MgAgAs-type TiPtGe; PBE; unit cell volume: 214.5 Å³; number of formula units Z: 4
Ti (P6/mmm, #191); GFN1-xTB (tight binding); conventional cell volume: 54.79 Å³; number of atoms in the cell: 3
CsRb₃Te₂ (P4̄m2, #115); Hartree-Fock; volume of the unit cell: 366.3 Å³; number of formula units Z: 1
Pb3ZnSTe3 (R3m); PBEsol; volume of the conventional unit cell (hexagonal axes): 684.3 Å³; number of atoms in the cell: 24